Simulation summary

DFT (r2SCAN) predicts that Cs$_3$YF$_6$ [R$\bar{3}$, no. 148] has a density ρ of 4.18 g/cm3, an energy relative to competing phases of 10 meV atom⁻¹ and a cohesion energy of 4.71 eV atom⁻¹. DFT (r2SCAN) predicts that LiCaYF6 [P-6] has a density ρ of 3.98 g/cm3 and a cohesion energy of 5.54 eV atom⁻¹. DFT (r2SCAN) gives beta-zirconium monosilicide [Cmcm, no. 63] a density ρ of 5.62 g/cm3, an energy relative to competing phases of -103 meV atom⁻¹, a cohesion energy of 6.15 eV atom⁻¹ and a density of states at the Fermi level of 0.24 per eV per atom. Experiment gives ZrSi (B27, Pnma) a density of 5.69 g/cm³ (calculated from X-ray cell). DFT (r2SCAN) gives Ni$_3$PtO$_6$ [R3, no. 146] a density ρ of 8.00 g/cm3, an energy relative to competing phases of 12 meV atom⁻¹ and a cohesion energy of 4.63 eV atom⁻¹.